Calculated properties

* monoclinic Rb2Ac2NpS6 (C2/m, #12): r2SCAN+rVV10 magnetisation 0.095 T
* tetragonal Pt5Mn (P4/mmm, #123): DFT (r2SCAN) (remark: not the ground state) transverse speed of sound in a polycrystal 1.960 km/s, elastic Debye temperature 265.5 K